We ran HSE06 on F5GaMg(010) [C2221, no. 20] (terminated by half a plane of F over Ga, from the bulk band edges) and found that its conduction band minimum below the vacuum level is 5.18 eV.
When CuGeNd3S7(10-10) [P63, no. 173] (terminated by S over S and Nd, from the bulk band edges) is calculated with HSE06 (remark: 4f levels left out), the conduction band minimum below the vacuum level is 3.60 eV.
When the (010) surface of MgCu2SiSe3Te [Cm] (16.3 Å film) is calculated with r2SCAN, the conduction band minimum below the vacuum level is 3.85 eV.
When Cr2K2O8Pb(0001) [R-3m, no. 166] (terminated by K over 3 O, from the bulk band edges) is calculated with r2SCAN, the conduction band minimum below the vacuum level is 2.24 eV.